Simulation summary

ordered KMgAs₀.₅P₀.₅ [P4mm, #99], interstitial H atom (Hᵢ) / r2SCAN+rVV10 with HSE06 band edges (remark: further charges may be stable) / (1-/1+) level relative to the valence band maximum: 1.44 eV / (1-/1+) level's depth below the conduction band minimum: 0.83 eV
BaSr₂CuF₈ [P1̄, #2] / r2SCAN meta-GGA / Cu local moment: 0.76 μB
ZnSnSbAs [Cc, #9], vacancy on the Zn sublattice (VZn), growth conditions giving the lowest defect formation energy / r2SCAN+rVV10 with HSE06 band edges (remark: further charges may be stable) / midgap formation energy: 1.28 eV
Sc₂SeS₂ [Immm, #71], (010) surface plane, top layer Sc₂SeS₂, then Sc₂SeS₂ / r2SCAN meta-GGA / surface energy σ: 0.5 J m-2
LiFe₂Ir₄Ga [I4₁/amd, #141] / r2SCAN meta-GGA / compression modulus: 233 GPa
ZrSe₂S [P2₁/m, #11] / r2SCAN+rVV10 shifted to the HSE06 gap / refractive index n (λ → ∞): 3.06 / high-frequency dielectric constant ε∞: 9.36 / index of refraction at 589 nm: 3.52 / long-wavelength birefringence: 0.707 / birefringence at 589 nm: 1.015 / energy at which direct absorption first reaches 1 per micrometre: 1.66 eV
Na₃Rh(NO₂)₆ [R3̄m, #166], conduction electrons / HSE06 + spin-orbit coupling (remark: The electrons are so heavy that they may hop rather than move in bands, which the calculation assumes) / largest ratio of power factor to scattering time at 300 K: 12 ×10¹⁰ W/(m K² s) / largest ratio of power factor to scattering time at 600 K: 10 ×10¹⁰ W/(m K² s) / largest ratio of power factor to scattering time at 900 K: 9.8 ×10¹⁰ W/(m K² s)
SrCa₁₄Y [Amm2, #38] / r2SCAN meta-GGA / net magnetization: 0.0 μB per atom
VS3 [P21/m] / r2SCAN+rVV10 / net magnetization: 0.0 μB per atom
K₂TiS₃ [C2/c, #15] / HSE06 hybrid DFT / theoretical energy gap: 2.2 eV
ScH₃ [Fm3̄m, #225] / r2SCAN meta-GGA / unscreened free-electron (Drude) plasma energy: 2.59 eV / lowest plasmon frequency: 9.11 eV / LSPR quality factor −ε′/ε″ (λ = 633 nm): 0.06 / αs (opaque sample): 44 % / VLT (10 nm film): 29 % / mean interband ε″ (800–2500 nm): 37
NiTi₄O₄(PO₄)₄ [P2₁/c, #14] / r2SCAN+U / mean Bader basin volume V_Bader of Ni: 9.0 Å3 / mean Bader basin volume V_Bader of Ti: 6.9 Å3 / mean Bader basin volume V_Bader of P: 2.7 Å3 / mean Bader basin volume V_Bader of O: 15.0 Å3
Ti₂FeIrSb₂ [R3m, #160] / r2SCAN + spin-orbit coupling / magnetocrystalline anisotropy coefficient: 0.54 MJ/m³ / magnetic anisotropy energy (MAE): 0.38 meV per magnetic atom / spin magnetization μ₀M: 0.10 T
BaGeS₂ [Pmc2₁, #26] / r2SCAN+rVV10 / barium electric field gradient (Vzz): -6.87 ×10²¹ V/m² / asymmetry parameter of the electric field gradient at Ba: 0.14 / unsigned quadrupole coupling constant (QCC) of Ba: 39.2 MHz / highest Ba NQR frequency: 19.7 MHz / germanium electric field gradient (Vzz): -16.7 ×10²¹ V/m² / asymmetry parameter of the electric field gradient at Ge: 0.09
CsCuCrTe₂Se [P2₁/m, #11] / r2SCAN+rVV10 / total DOS at the Fermi energy calculated with SOC: 0.27 per eV per atom
FeCo [Fd3̄m, #227], 300 K / r2SCAN meta-GGA (remark: metallic, and in good metals electrons carry most of the heat; the lattice part leaves out scattering by electrons, so may be too high) / Wiedemann–Franz estimate of the electron thermal conductivity in PBEsol at 300 K: 270 W/m·K / lattice contribution to the thermal conductivity: 71 W/m·K / κL (isotopically pure): 73 W/m·K / polycrystalline lattice thermal conductivity (100 nm grain size): 45 W/m·K / phonon thermal diffusivity: 22 mm²/s / CV per unit volume: 3.30 MJ/(m³ K) / heat-capacity-weighted mean anharmonic linewidth relative to frequency (%): 0.25